Computed values

Compound; Symmetry; Method; Result
VLiTe₂; P6₃/mmc, hexagonal; HSE06; cell volume (Z = 2) 168.3 Å³
WZ gallium(III) arsenide; -; bond-order (force field); volume of the conventional unit cell (Z = 2) 90.86 Å³
Ta₂BSe₂; R3̄m, rhombohedral; rev-vdW-DF2; unit cell volume (hexagonal axes, 15 atoms) 266.2 Å³
RuV; Cmmm, orthorhombic; PBEsol; "unit cell volume 105.2 Å³; number of formula units Z 4"
WC-type zirconium monosulfide; P6̄m2, hexagonal; PBEsol; cell volume V (2 atoms) 34.59 Å³
TaPd8; I4/mmm; GFN1-xTB (tight binding); cell volume (18 atoms) 272.4 Å³
Zn₅Mg₃Se₆Te₂; P1, triclinic; LDA; unit-cell volume (16 atoms) 391.4 Å³
Sr₉Ti₆O₂₂; P2/m, monoclinic; r2SCAN+U; "unit cell volume 507.3 Å³; number of atoms in the cell 37; volume per atom 13.71 Å³"
Ge (germanium); Cmmm, orthorhombic; LDA; "volume of the unit cell 36.05 Å³; number of atoms in the cell 2"
Mn₃CP; I4/mcm, tetragonal; r²SCAN; volume of the unit cell (Z = 4) 226.4 Å³
Ga₂TeSe; P6₃mc, hexagonal; PET-OMat-S+D3(BJ) (machine-learned potential); "volume of the unit cell 218.0 Å³; number of formula units Z 2"
LaScTa2O8; C2; PBE; "conventional cell volume 305.4 Å³; number of atoms in the cell 24"
NaPuC₂O₆; Pmc2₁, orthorhombic; r²SCAN; "cell volume V 231.6 Å³; number of atoms in the cell 20"
MgHg3S3Te; Pmn21; HSE06; unit cell volume (16 atoms) 436.8 Å³
antifluorite dilithium selenide; -; optB88-vdW; unit-cell volume (12 atoms) 214.9 Å³
V₂MnF₁₂; P2₁, monoclinic; r2SCAN+U+rVV10; "unit-cell volume 369.3 Å³; number of formula units Z 2; volume per atom 12.31 Å³"